DFT results

[DFT-r2SCAN] Cu3 Ti3 W1 (R3m, no. 160): volume of the conventional unit cell (hexagonal axes, Z = 3) = 310.0 Å³
[DFT-r2SCAN] NaCl-type GaN: volume of the conventional unit cell (8 atoms) = 75.40 Å³, volume per atom = 9.425 Å³
[TPSS] Au1 Cu2 Mg1 (I4/mmm, no. 139): volume of the conventional unit cell (Z = 2) = 115.9 Å³
[DFT-PBEsol] beta-NaFeO2-type ZnGeN2: volume of the conventional unit cell = 182.2 Å³, number of atoms in the cell = 16, volume per atom = 11.39 Å³
[DFT-HSE06] Al1 Ga1 P2 (R3m, no. 160): volume of the conventional unit cell (hexagonal axes) = 244.7 Å³, number of atoms in the cell = 12, volume per atom = 20.39 Å³
[DFT-PBEsol] Ag1 As1 Cu2 S4 (Pmn2_1, no. 31): volume of the conventional unit cell = 305.3 Å³, number of formula units Z = 2, volume per atom = 19.08 Å³
[DFT-r2SCAN] Ag6 O8 Sr1 (Pm-3, no. 200): volume of the conventional unit cell (15 atoms) = 207.4 Å³
[DFT-PBEsol] Li1 P1 Ru2 (Cmcm, no. 63): volume of the conventional unit cell = 201.6 Å³, number of atoms in the cell = 16, volume per atom = 12.60 Å³
[DFT-PBEsol] Al2 Ga2 In1 Sb5 (Imm2, no. 44): volume of the conventional unit cell = 599.7 Å³, number of formula units Z = 2
[DFT-PBEsol] Ge1 Hf1 Si3 Ti1 (C2, no. 5): volume of the conventional unit cell = 182.6 Å³, number of atoms in the cell = 12, volume per atom = 15.22 Å³
[DFT-PBEsol] In1 S1 Y2 (R-3m, no. 166): volume of the conventional unit cell (hexagonal axes, 12 atoms) = 289.9 Å³, volume per atom = 24.16 Å³
[DFT-r2SCAN] HfRuNiSi2 (Cccm): volume of the conventional unit cell (20 atoms) = 286.6 Å³, volume per atom = 14.33 Å³
[DFT-PBEsol] Sn3SiO8 (P3): volume of the conventional unit cell = 256.3 Å³, number of formula units Z = 1, volume per atom = 21.36 Å³
[DFT-r2SCAN] Si1 Zr2 (I4/mcm, no. 140): volume of the conventional unit cell (Z = 4) = 232.8 Å³
[mBEEF] Hg1 Pb3 S3 Se1 (Pmmm, no. 47): volume of the conventional unit cell (Z = 1) = 208.7 Å³
[vdW-DF-C09] Se4 Sn1 Zr1 (P-3m1, no. 164): volume of the conventional unit cell = 152.3 Å³, number of atoms in the cell = 6
[DFT-r2SCAN] Al2 La3 Zn3 (Cmcm, no. 63): volume of the conventional unit cell = 771.5 Å³, number of formula units Z = 4, volume per atom = 24.11 Å³
[SevenNet-l3i5 (machine-learned potential)] β-NaS (P63/mmc): volume of the conventional unit cell (8 atoms) = 181.6 Å³, volume per atom = 22.70 Å³
[r2SCAN+rVV10] sphalerite (ZnS): volume of the conventional unit cell (Z = 4) = 154.7 Å³
[DFT-PBE] O6 Pb2 Sn1 Zr1 (Fm-3m, no. 225): volume of the conventional unit cell = 572.7 Å³, number of formula units Z = 4, volume per atom = 14.32 Å³
[SevenNet-0 (machine-learned potential)] cubic GeTe (Fm-3m): volume of the conventional unit cell = 216.9 Å³, number of formula units Z = 4
[r2SCAN+rVV10] In2SiSe5 (Pc): volume of the conventional unit cell = 1797 Å³, number of atoms in the cell = 64
[DFT-PBEsol] Li1 Ni1 S2 Se2 (P2/m, no. 10): volume of the conventional unit cell = 103.8 Å³, number of atoms in the cell = 6
[MACE-MPA-0 (machine-learned potential)] Al2 Bi2 O7 Sr1 (R32, no. 155): volume of the conventional unit cell (hexagonal axes, 36 atoms) = 625.2 Å³